Calculated properties

* KCuTe (potassium copper telluride) (#194): r2SCAN+rVV10 cell volume (6 atoms) 167.6 Å³
* Th-Pd-Cd compound Th4Pd15Cd (#123): r2SCAN meta-GGA cell volume (Z = 1) 359.2 Å³
* K4ZrTe4 (potassium zirconium telluride) (#114): DFT (PBE) cell volume (Z = 2) 789.8 Å³
* Pt-Li-Cu compound PtLi2Cu4 (#139): MACE-MPA-0 (machine-learned potential) cell volume (Z = 2) 198.1 Å³
* KInGeTe4 (#82): r2SCAN meta-GGA cell volume 542.6 Å³, number of formula units Z 2
* Co4Pt2Cu (R-3m): EAM (force field) cell volume (hexagonal axes) 258.9 Å³, number of atoms in the cell 21
* orthorhombic ZnSb: r2SCANh cell volume (Z = 8) 390.1 Å³
* Mn-Pd-Sn compound MnPd6Sn (#123): r2SCAN meta-GGA cell volume 123.5 Å³, number of formula units Z 1, volume per atom 15.44 Å³
* BiBr3 (bismuth bromide) (#12): DFT (PBE) cell volume (Z = 4) 698.6 Å³, volume per atom 43.66 Å³
* tetragonal GeAs: DFT-LDA cell volume 77.89 Å³, number of formula units Z 2
* Ru-Ni-Cu compound RuNiCu (#107): TM cell volume (6 atoms) 71.25 Å³
* LiAgTe2F10 (#5): r2SCAN+D4 cell volume (Z = 2) 420.3 Å³, volume per atom 15.01 Å³
* defect chalcopyrite HgGa2S4: PBEsol+D3(BJ) cell volume 295.6 Å³, number of formula units Z 2
* W7MoSe16 (P-6m2): r2SCAN+D4 cell volume 500.9 Å³, number of formula units Z 1, volume per atom 20.87 Å³
* K4Li3As7Te7O42 (#143): r2SCAN+rVV10 cell volume 871.3 Å³, number of atoms in the cell 63
* Ca-Mg-Cu compound CaMg2Cu4 (#140): DFT (PBEsol) cell volume (28 atoms) 474.2 Å³